Calculated properties

LiPbUCl6 [No. 163]
functional: HSE06 hybrid DFT
computed smallest direct gap: 2.59 eV

spinel CdIn2O4
functional: r2SCAN shifted to the HSE06 gap
n(0): 1.99
ε∞: 3.98
index of refraction at 589 nm: 2.08
energy at which direct absorption first reaches 1 per micrometre: 2.93 eV
computed optical absorption onset relative to Eg: 0.41 eV
energy at which direct absorption first reaches 10 per micrometre: 3.52 eV

CdMg3Se3Te [No. 160]
functional: HSE06 hybrid DFT
remark: without LO-TO splitting
highest phonon wavenumber at q = 0 (without LO–TO splitting): 296 cm-1

Ac(OH)2I [No. 11]
functional: r2SCAN + SOC
r2SCAN band gap with spin-orbit coupling: 3.93 eV

RbNiNp2S4 [Cmcm]
functional: r2SCAN meta-GGA
DOS at EF with SOC: 0.40 per eV per atom

Ba3SiSe3SO [Cm]
functional: DFT-LDA
remark: doubtful
electron band mass: 0.85 mₑ

ScHf2N3 [No. 71]
functional: r2SCAN meta-GGA
ρph(300 K) along the best-conducting direction (r2SCAN): 11.11 μΩ-cm
ρ_max/ρ_min over crystal directions in r2SCAN: 1.25
phonon contribution to the resistivity at 77 K (Ziman formula, r2SCAN meta-GGA): 1.08 μΩ-cm
temperature coefficient of the phonon-limited resistivity at room temperature in r2SCAN: 0.450 % per K
Drude mean free time of electrons at room temperature from the r2SCAN functional: 7.5 fs
unscreened plasma frequency ωp from the r²SCAN functional: 7.42 eV

delafossite AgAlO2 [R-3m]
functional: HSE06 hybrid DFT
lattice parameter along the a axis: 2.889 Å
unit-cell parameter c: 18.33 Å
ρ: 6.273 g/cm^3
avg. NN distance rNN: 1.966 Å
d_min(Al–first shell): 1.921 Å
longest Al bond length in the first coordination shell: 1.921 Å
lab value: a = 2.89, c = 18.27 Å

K3Ag2MnCl9 [P-3m1]
functional: r2SCAN+U+rVV10
3p-projected electron count per Cl site in the occupied bands: 5.6
centroid of the occupied Cl 3p PDOS (EF = 0): -2.63 eV

Ba4BiPO [No. 107]
functional: r2SCAN + SOC
remark: The undoped crystal's own electrons and holes change the coefficient by 10 μV/K or more up to 10¹⁸ per cm³ at 600 K and up to 10¹⁹ at 900 K, and the second set's often at heavier doping and lower temperature too. Those values hang on the gap, and on giving electrons and holes the same relaxation time. r2SCAN usually makes a gap too narrow. HSE06 gives these bands a gap of 0.69 eV
thermoelectric power of the undoped crystal at room temperature with density-of-states scattering: -157 μV/K
thermoelectric power of the undoped crystal at 600 K with density-of-states scattering: -123 μV/K
thermoelectric power of the undoped crystal at 900 K with density-of-states scattering: -102 μV/K

La2Rh4Ge3P [No. 115]
functional: r2SCAN meta-GGA
ε2 at 0.5 eV excluding the intraband (Drude) term: 63
ε2 at 0.75 eV excluding the intraband (Drude) term: 39
ε2 at 1 eV excluding the intraband (Drude) term: 34
ε2 at 1.25 eV excluding the intraband (Drude) term: 29
ε2 at 1.5 eV excluding the intraband (Drude) term: 19
ε2 at 2 eV excluding the intraband (Drude) term: 11

Zn2GaO2N [Cmc21], (010) surface, against: GaN
functional: DD-RSH-CAM, as a correction to r2SCAN
surface ionization energy (IE) calculated with the DD-RSH-CAM hybrid functional: 7.01 eV
surface DD-RSH-CAM electron affinity: 3.85 eV